Computed values

Calculations on HfGeSi2N4O2 in P1 with GGA-PBE yield a unit cell volume of 142.8 Å³, a number of atoms in the cell of 10 and a volume per atom of 14.28 Å³.
Calculations on Sr2LaTaO6 in R-3 with vdW-DF-C09 yield a cell volume (hexagonal axes) of 452.7 Å³ and a number of formula units Z of 3.
Calculations on CO2 in P42/mnm with rVV10 yield a unit cell volume of 83.75 Å³ and a number of atoms in the cell of 6.
Calculations on KNaTaNbO6 in P42mc with r2SCAN meta-GGA yield a cell volume (20 atoms) of 252.0 Å³.
With r2SCAN-L, we obtain for Rb2HfCl4Br2 in I4/mmm a unit cell volume of 540.6 Å³, a number of atoms in the cell of 18 and a volume per atom of 30.03 Å³.
Calculations on cubic KCdF3 in Pm-3m with PBEsol+D3(BJ) yield a conventional cell volume (5 atoms) of 82.31 Å³.
Calculations on MnCr2SiSe6 in R3 with MACE-MPA-0 (machine-learned potential) yield a cell volume V (hexagonal axes, 30 atoms) of 611.3 Å³ and a volume per atom of 20.38 Å³.
With PET-OMat-S (machine-learned potential), we obtain for the gallium scandium nitride GaSc3N4 in P4/mmm a unit cell volume of 89.52 Å³ and a number of formula units Z of 1.
With r2SCAN meta-GGA, we obtain for the barium strontium oxide Ba3SrO4 in Cmmm a conventional cell volume of 324.3 Å³, a number of formula units Z of 2 and a volume per atom of 20.27 Å³.
With GGA-PBEsol, we obtain for the plutonium nickel carbide PuNiC2 in Amm2 a conventional cell volume of 95.62 Å³ and a number of atoms in the cell of 8.
Calculations on the Fe-Pb-Sn compound Fe3PbSn2 in P6/mmm with GGA-PBEsol (remark: not the ground state) yield a unit cell volume of 105.9 Å³, a number of formula units Z of 1 and a volume per atom of 17.65 Å³.
Calculations on the nickel gallium oxide Ni2GaO4 in Fd-3m with r2SCAN meta-GGA yield a unit cell volume of 549.4 Å³, a number of formula units Z of 8 and a volume per atom of 9.810 Å³.
With GGA-PBEsol, we obtain for the lead tin mercury selenide Pb2SnHg2Se5 in R3m a unit cell volume (hexagonal axes, 30 atoms) of 768.8 Å³.
With r2SCAN+U, we obtain for the rubidium silver iron fluoride RbAgFeF6 in P-421m a conventional cell volume of 293.6 Å³ and a number of formula units Z of 2.
With PET-OMat-S (machine-learned potential), we obtain for the scandium indium nitride ScIn5N6 in P-4m2 a volume of the conventional unit cell (12 atoms) of 190.3 Å³.
Calculations on BaBF5 in Pmn21 with PET-OMat-S+D3(BJ) (machine-learned potential) yield a unit cell volume (Z = 2) of 195.9 Å³.